{"formula": "Ag4 Ba3 Se6 Sr1", "sg": "#8", "case": "-1.5% (100) biaxial strain, out-of-plane dimension fixed", "xc": "HSE06", "lowest q = 0 optical phonon frequency ν_opt (minus sign if imaginary) [cm^-1]": 39.91}
{"formula": "In4Te2SeS", "sg": "R3m", "xc": "HSE06+D3", "lowest q = 0 optical phonon frequency ν_opt (minus sign if imaginary) [cm^-1]": 13.43}
{"formula": "V4PtZn", "sg": "P4/mmm", "xc": "PBEsol", "lowest q = 0 optical phonon frequency ν_opt (minus sign if imaginary) [cm^-1]": 58.94}
{"formula": "Al2 Ba1 Hg2 Sc1", "sg": "#164", "xc": "BEEF-vdW", "lowest q = 0 optical phonon frequency ν_opt (minus sign if imaginary) [cm^-1]": 49.21}
{"formula": "Ba2 Cd2 Cu2 Te5", "sg": "#12", "xc": "SevenNet-0 (machine-learned potential)", "lowest q = 0 optical phonon frequency ν_opt (minus sign if imaginary) [cm^-1]": 34.49}
{"formula": "Ga1 H5 K2", "sg": "#123", "case": "in the unit cell of K₂AlH₅", "xc": "HSE06", "lowest q = 0 optical phonon frequency ν_opt (minus sign if imaginary) [cm^-1]": 85.81}
{"formula": "Hg2 S3 Se2 Te1 Zn4", "sg": "#5", "xc": "SevenNet-0 (machine-learned potential)", "lowest q = 0 optical phonon frequency ν_opt (minus sign if imaginary) [cm^-1]": 23.67}
{"formula": "Co3 Cs2 K1 Se6", "sg": "#12", "case": "+1.2% isotropic strain within the (100) plane", "xc": "HSE06", "lowest q = 0 optical phonon frequency ν_opt (minus sign if imaginary) [cm^-1]": 46.29}
{"formula": "Cd2 Hg1 Mg3 S6", "sg": "#156", "xc": "HSE06", "lowest q = 0 optical phonon frequency ν_opt (minus sign if imaginary) [cm^-1]": 26.88}
{"formula": "Hf3 Mg1 P4", "sg": "#221", "xc": "MACE-MPA-0 (machine-learned potential)", "lowest q = 0 optical phonon frequency ν_opt (minus sign if imaginary) [cm^-1]": 57.88}
{"formula": "Ni1 Pd1 Sn1", "sg": "#131", "xc": "PBEsol", "lowest q = 0 optical phonon frequency ν_opt (minus sign if imaginary) [cm^-1]": -42.78}
{"formula": "Ag5 Co4 Nb1", "sg": "#123", "xc": "PET-OMat-S (machine-learned potential)", "lowest q = 0 optical phonon frequency ν_opt (minus sign if imaginary) [cm^-1]": 42.31}
{"formula": "Y2AlInO6", "sg": "Cm", "case": "-2% biaxial strain in the (100) plane", "xc": "HSE06", "lowest q = 0 optical phonon frequency ν_opt (minus sign if imaginary) [cm^-1]": 90.33}
{"formula": "HfO2", "sg": "Pca21", "case": "+1.2% shear strain between [100] and [010]", "xc": "r2SCAN", "lowest q = 0 optical phonon frequency ν_opt (minus sign if imaginary) [cm^-1]": 121.5, "one-third of the trace of the high-frequency dielectric tensor": 4.701, "isotropically averaged refractive index n(λ → ∞)": 2.168, "measured": "unstrained HfO2 (phase not stated): electronic permittivity 4 (refractive index squared), refractive index 1.95 (infrared)"}
{"formula": "Au1 Cu1 In1 Sn2", "sg": "#156", "xc": "LDA", "lowest q = 0 optical phonon frequency ν_opt (minus sign if imaginary) [cm^-1]": 61.15}
{"formula": "Ge1 S2", "sg": "#122", "case": "-1.2% [110] uniaxial strain", "xc": "MACE-MPA-0 (machine-learned potential)", "lowest q = 0 optical phonon frequency ν_opt (minus sign if imaginary) [cm^-1]": 83.08}
{"formula": "S8 Sn2 W1 Zr1", "sg": "#12", "xc": "PBEsol", "lowest q = 0 optical phonon frequency ν_opt (minus sign if imaginary) [cm^-1]": -47.72}
{"formula": "Ga1 Ru1 Zn1", "sg": "#47", "case": "in the unit cell of MgRuGa", "xc": "SevenNet-l3i5 (machine-learned potential)", "lowest q = 0 optical phonon frequency ν_opt (minus sign if imaginary) [cm^-1]": 54.35}
{"formula": "AgAu2InSb2", "sg": "P-4m2", "xc": "PBEsol", "lowest q = 0 optical phonon frequency ν_opt (minus sign if imaginary) [cm^-1]": 19.91}
{"formula": "Al2 Ca1 Ge2", "sg": "#164", "case": "in the unit cell of YAl₂Ge₂", "xc": "HSE06", "lowest q = 0 optical phonon frequency ν_opt (minus sign if imaginary) [cm^-1]": 92.85}
{"formula": "As2 Ga5 N3", "sg": "#160", "case": "at a pressure of 2.5 GPa", "xc": "PBEsol", "lowest q = 0 optical phonon frequency ν_opt (minus sign if imaginary) [cm^-1]": 39.58}
{"formula": "ZnSiN2", "sg": "I-42d", "case": "+2% biaxial strain in the (110) plane", "xc": "r2SCAN", "lowest q = 0 optical phonon frequency ν_opt (minus sign if imaginary) [cm^-1]": 175.5}
{"formula": "Ge4 P4 Ru1", "sg": "#1", "case": "+3% (001) biaxial strain, out-of-plane dimension fixed", "xc": "PBEsol", "lowest q = 0 optical phonon frequency ν_opt (minus sign if imaginary) [cm^-1]": 125.7}
{"formula": "Lu1 O6 Sr2 W1", "sg": "#12", "xc": "HSE12", "lowest q = 0 optical phonon frequency ν_opt (minus sign if imaginary) [cm^-1]": 89.01}
{"formula": "ordered TaSe₀.₇₅S₁.₂₅", "sg": "#156", "case": "in the unit cell of Pd₄Se₃S₅", "xc": "rVV10", "remark": "doubtful: a control may not isolate what it is meant to, or may not be quite as described", "lowest q = 0 optical phonon frequency ν_opt (minus sign if imaginary) [cm^-1]": -51.85}
{"formula": "Bi2 Mg1 O6 Zr1", "sg": "#148", "xc": "r2SCAN", "lowest q = 0 optical phonon frequency ν_opt (minus sign if imaginary) [cm^-1]": 76.62, "one-third of the trace of the high-frequency dielectric tensor": 5.282, "isotropically averaged refractive index n(λ → ∞)": 2.298, "birefringence (ne − no)": 0.024}
{"formula": "Ag8 Cu1 Ni1", "sg": "#65", "xc": "EAM (force field)", "lowest q = 0 optical phonon frequency ν_opt (minus sign if imaginary) [cm^-1]": 69.58}
{"formula": "lithium niobate-type ZnGeO₃", "case": "-1% [11-20] uniaxial strain", "xc": "PBEsol", "lowest q = 0 optical phonon frequency ν_opt (minus sign if imaginary) [cm^-1]": 123.9, "one-third of the trace of the high-frequency dielectric tensor": 4.822, "isotropically averaged refractive index n(λ → ∞)": 2.196}
{"formula": "As3 Bi1 Tl4", "sg": "#38", "xc": "PET-OMAD-S (machine-learned potential)", "lowest q = 0 optical phonon frequency ν_opt (minus sign if imaginary) [cm^-1]": 12.74}
{"formula": "Ba2 In2 O5", "sg": "#14", "xc": "r2SCAN", "lowest q = 0 optical phonon frequency ν_opt (minus sign if imaginary) [cm^-1]": -91.63}
{"formula": "In4Ga3N3As4", "sg": "R3m", "xc": "PBEsol", "lowest q = 0 optical phonon frequency ν_opt (minus sign if imaginary) [cm^-1]": 26.90}
{"formula": "Ca2 N4 Se1 Sr6", "sg": "#160", "case": "+0.8% isotropic strain within the (0001) plane", "xc": "HSE06", "lowest q = 0 optical phonon frequency ν_opt (minus sign if imaginary) [cm^-1]": 64.03}